First-principles data

Calculations on InGaPSb in #160 with r²SCAN yield a cell volume (hexagonal axes) of 656.4 Å³ and a number of atoms in the cell of 24.

Calculations on CaInAlCl4F2 in #5 with HSE06 yield a volume of the unit cell (Z = 2) of 459.1 Å³ and a volume per atom of 25.51 Å³.

With vdW-DF-cx, we obtain for Sc2BiSe in R-3m a unit cell volume (hexagonal axes) of 274.4 Å³ and a number of formula units Z of 3.

With r²SCAN, we obtain for Fe2PdSe4 in #12 a unit cell volume of 267.1 Å³ and a number of atoms in the cell of 14.

With GGA-PBEsol, we obtain for YNiGa2 in #166 a unit cell volume (hexagonal axes) of 210.5 Å³ and a number of atoms in the cell of 12.

With GGA-PBEsol, we obtain for Ga6P3As2Sb in #25 a volume of the conventional unit cell of 266.6 Å³, a number of atoms in the cell of 12 and a volume per atom of 22.22 Å³.

Calculations on TaNiAl2 in #139 with rev-vdW-DF2 yield a cell volume of 117.4 Å³ and a number of atoms in the cell of 8.

With GAM, we obtain for LaAu2Cu2 in I4/mmm (remark: doubtful: it relaxed to a cell whose proportions differ from the given one's by over 8%) a unit-cell volume (10 atoms) of 217.5 Å³.